First-principles data

Task: estimate the rigid-ion Morse (force field) result for rock-salt ZnO.
Answer: unit cell volume 72.43 Å³ and number of atoms in the cell 8

Q: What does r2SCAN+rVV10 give for HgGaSbTe (space group R3m)?
A: The unit cell volume (hexagonal axes) is 376.1 Å³ and the number of atoms in the cell is 12.

Q: What does DFT-PBE give for alpha-cristobalite GeO2 (space group P4_12_12)?
A: The unit cell volume is 181.6 Å³, the number of atoms in the cell is 12 and the volume per atom is 15.13 Å³.

Task: estimate the DFT-PBEsol result for KHgN3O6 (space group R3).
Answer: unit cell volume (hexagonal axes, Z = 3) 483.8 Å³

Task: estimate the DFT-PBEsol result for CuAu-ordered Ga2PAs.
Answer: unit cell volume 85.34 Å³, number of formula units Z 1 and volume per atom 21.33 Å³

Task: estimate the DFT-PBEsol result for Hf2In4Ga (space group P4/mbm).
Answer: unit cell volume (14 atoms) 303.0 Å³

Task: estimate the hybrid DFT (HSE06) result for KGdCuWO6 (space group P21/m).
Answer: unit cell volume (Z = 2) 267.6 Å³

Q: What does rVV10 give for InSiTe2S (space group C2)?
A: The unit cell volume is 584.0 Å³ and the number of formula units Z is 4.

Task: estimate the PET-OMat-S (machine-learned potential) result for LaMnSb2 (space group P4/nmm).
Answer: unit cell volume (Z = 2) 208.8 Å³

Q: What does r2SCAN+rVV10 give for Mg5In3 (space group Fmmm)?
A: The unit cell volume (32 atoms) is 713.6 Å³.

Q: What does DFT (r2SCAN) give for Nb5Si2 (space group C2/m)?
A: The unit cell volume is 238.7 Å³ and the number of atoms in the cell is 14.

Q: What does r2SCAN+rVV10 give for K2InAlS4 (space group I-4)?
A: The unit cell volume is 419.0 Å³ and the number of formula units Z is 2.

Task: estimate the DFT (r2SCAN) result for Ag2HP3O9 (space group P-1).
Answer: unit cell volume (Z = 2) 365.4 Å³

Q: What does DFT (r2SCAN) give for K2MgPd2O6 (space group C2/m)?
A: The unit cell volume (Z = 2) is 296.3 Å³.

Task: estimate the r2SCAN+rVV10 result for Hg2TeSe (space group R3m).
Answer: unit cell volume (hexagonal axes) 382.1 Å³, number of atoms in the cell 12 and volume per atom 31.84 Å³

Task: estimate the AM05 result for AlTe (space group Fm-3m).
Answer: unit cell volume (8 atoms) 196.8 Å³

Q: What does DFT-PBEsol give for Fe8Pt6CoPd (space group P-1)?
A: The unit cell volume (16 atoms) is 209.3 Å³.

Task: estimate the SevenNet-l3i5 (machine-learned potential) result for Ta5Mn (space group Cmmm).
Answer: unit cell volume 206.6 Å³ and number of atoms in the cell 12

Task: estimate the DFT (r2SCAN) result for CoICl (space group I212121).
Answer: unit cell volume (12 atoms) 393.1 Å³

Q: What does r2SCAN+U+rVV10 give for cubic double perovskite Cs2AgCrBr6?
A: The unit cell volume (Z = 4) is 1219 Å³ and the volume per atom is 30.47 Å³.

Task: estimate the EAM (force field) result for Ti5Ag (space group Cmmm).
Answer: unit cell volume 215.7 Å³, number of formula units Z 2 and volume per atom 17.98 Å³

Task: estimate the r2SCAN+rVV10 result for Hg11RuTe4S8 (space group P1).
Answer: unit cell volume 665.8 Å³ and number of atoms in the cell 24

Q: What does DFT (r2SCAN) give for La2YLuO6 (space group R3)?
A: The unit cell volume (hexagonal axes, Z = 3) is 473.3 Å³.

Task: estimate the DFT (r2SCAN) result for TaV3C (space group Pnma).
Answer: unit cell volume 242.4 Å³ and number of atoms in the cell 20

Task: estimate the DFT-PBEsol result for Cs3H2F (space group Immm).
Answer: unit cell volume (Z = 2) 345.9 Å³ and volume per atom 28.83 Å³

Task: estimate the hybrid DFT (HSE06) result for KNdPdO3 (space group C2/m).
Answer: unit cell volume 375.8 Å³ and number of formula units Z 4

Q: What does r2SCAN+rVV10 give for KTlPbS2 (space group C2/m)?
A: The unit cell volume is 617.0 Å³, the number of atoms in the cell is 20 and the volume per atom is 30.85 Å³.

Q: What does SevenNet-0 (machine-learned potential) give for Al2PSb (space group R3m)?
A: The unit cell volume (hexagonal axes) is 297.4 Å³ and the number of formula units Z is 3.

Q: What does r2SCANh give for Sr7Ag7CuCd(AsO4)8 (space group Cm)?
A: The unit cell volume (112 atoms) is 1630 Å³.

Task: estimate the DFT (r2SCAN) result for Li2Mg (space group Cmcm).
Answer: unit cell volume 248.4 Å³ and number of formula units Z 4

Task: estimate the PET-OMAD-S (machine-learned potential) result for Al3B5C (space group Amm2).
Answer: unit cell volume 151.8 Å³ and number of atoms in the cell 18

Q: What does MACE-MPA-0 (machine-learned potential) give for UCo4Sn (space group F-43m)?
A: The unit cell volume is 341.0 Å³, the number of atoms in the cell is 24 and the volume per atom is 14.21 Å³.